Computed values

[r²SCAN] CeFeSi [P4/nmm]: interband contribution to ε2 at 3 eV = 12, interband contribution to ε2 at 5 eV = 8.8
[r²SCAN] orthorhombic NbSbZr [Pnma, #62]: calculated Eg = 0.0 eV
[r²SCAN] orthorhombic Sc5Sn [Cmmm, #65]: Bader partial charge averaged over Sn sites = -2.40 e
[HSE] monoclinic Mg3(BO3)(CO3)(OH) [C2, #5]: magnetic moment per atom = 0.0 μB/atom
[PET-MAD-S 1.6 (machine-learned potential)] monoclinic GaI4In2Na [P2/m, #10] (remark: without LO-TO splitting): highest-frequency Γ mode without LO–TO splitting = 125 1/cm
[r²SCAN shifted to the HSE06 gap + SOC] monoclinic I8Sr3Tl2 [C2/m, #12]: zero-frequency electronic refractive index = 1.95, high-frequency dielectric constant = 3.80, RI at 589 nm = 2.03, zero-frequency electronic birefringence Δn(0) = 0.047, birefringence at a wavelength of 589 nm = 0.060, νd = 16
[r²SCAN] tetragonal Al5Ba2Zn3 [P-4m2, #115]: CIE 1976 lightness = 81, redness (a*) = 0.00, b* = 1, C* (CIELAB color) = 1
[r²SCAN] LaAg4Al8 [I4/mmm]: partial DOS of La 5d states at EF per eV and La atom = 0.63, partial DOS of La 4f states at EF per eV and La atom = 0.15, partial DOS of Ag 4d states at EF per eV and Ag atom = 0.065, partial DOS of Al 3p states at EF per eV and Al atom = 0.21